- orthorhombic S4 Sr1 Y2 [Pnma, no. 62], point defect N_S, Wyckoff 4c, x = 0.48, y = 0.25, z = 0.28: r²SCAN with HSE06 band edges ε(3+/2+) − Ev 0.25 eV, Ec − ε(3+/2+) 2.52 eV
- monoclinic As1 Cd1 Ge1 P1(010) surface [Cc, no. 9], 4.1 Å thick: LDA E_vac − E_CBM 4.6 eV
- orthorhombic Ga2 In3 Zn9 [Immm, no. 71]: r2SCAN real part of the dielectric function at 633 nm -41, imaginary dielectric function ε2(633 nm) 18
- Zr3Sb [Pm-3m]: LDA ΔEf -0.5 eV/atom